Calculated properties

r²SCAN predicts that monoclinic CdGaF₅ (C2/c) has a net spin moment of 0.00 μB per atom. r²SCAN gives NbNiPt14 (P4/mmm) a net spin moment of 0.00 μB per atom. r²SCAN gives hexagonal Hf₃Zr₃CoGa₂ (P6̄2m) a net spin moment of 0.10 μB per atom. r²SCAN0 gives triclinic YTiBr₂Cl₄ (P1) a net spin moment of 0.12 μB per atom. r²SCAN gives monoclinic GdSbO₄ (P2/c) a net spin moment of 1.17 μB per atom. r²SCAN gives tetragonal Nb₁₄VGa (P4/mmm) a net spin moment of 0.00 μB per atom. r²SCAN predicts that InMoN2 (C2/m) has a net spin moment of 0.00 μB per atom. r²SCAN gives monoclinic Sn₅Se₆ (C2/m) a net spin moment of 0.00 μB per atom. r²SCAN+rVV10 predicts that orthorhombic BaMnS₂ (Cmcm) has a net spin moment of 0.00 μB per atom. r²SCAN predicts that orthorhombic NaNi₃O₅ (Pnma) has a net spin moment of 0.00 μB per atom. r²SCAN predicts that TaNbO4 (I41) has a net spin moment of 0.00 μB per atom. r²SCAN gives monoclinic LiAc₂IrO₆ (P2₁/c) a net spin moment of 0.20 μB per atom.